First-principles data

compound, symmetry, functional, result
Cu5Ge, R32, mBEEF, unit cell volume (hexagonal axes) 214.2 Å³; number of formula units Z 3
ZrAlB4, "P6/mmm, hexagonal", r²SCAN, unit cell volume 56.28 Å³; number of formula units Z 1
SrThBr6, "P-31c, trigonal", r²SCAN+rVV10, unit cell volume (Z = 2) 623.7 Å³
PtNiSi, "P3m1, trigonal", GGA-PBE, unit cell volume 82.52 Å³; number of formula units Z 2; volume per atom 13.75 Å³
KTl4Te3, "I4/mcm, tetragonal", r²SCAN+rVV10, unit cell volume (32 atoms) 1045 Å³; volume per atom 32.66 Å³
GeSb2Se2Te2, "Imm2, orthorhombic", GGA-PBEsol, unit cell volume (14 atoms) 415.9 Å³
Al2PAs, "R3m, rhombohedral", PET-OMat-S (machine-learned potential), "unit cell volume (hexagonal axes, 24 atoms) 532.0 Å³"
NiSi2N3, Cmc21, r²SCAN, unit cell volume 235.0 Å³; number of formula units Z 4
Sn4SeSO6, "R3m, rhombohedral", MACE-MPA-0 (machine-learned potential), "unit cell volume (hexagonal axes, Z = 3) 626.4 Å³"
Na2LiSc6Nb3N12, "Fmm2, orthorhombic", HSE, unit cell volume 1081 Å³; number of formula units Z 4; volume per atom 11.26 Å³
Ru5Rh, "P-3m1, trigonal", GGA-PBE, unit cell volume (Z = 2) 166.0 Å³
MgCdHg4Te6, "P3m1, trigonal", SevenNet-0 (machine-learned potential), unit cell volume 437.3 Å³; number of atoms in the cell 12
Pm6NiSi2S14, "P3, trigonal", r²SCAN, unit cell volume (Z = 1) 502.1 Å³; volume per atom 21.83 Å³
Hf2Ni2P3, C2/m, r²SCAN, unit cell volume 411.9 Å³; number of atoms in the cell 28
Y2SiI2, "R-3m, rhombohedral", DFT-LDA, unit cell volume (hexagonal axes) 450.7 Å³; number of atoms in the cell 15
AgNiCo3O8, "C2/m, monoclinic", r²SCAN+U, unit cell volume 297.7 Å³; number of atoms in the cell 26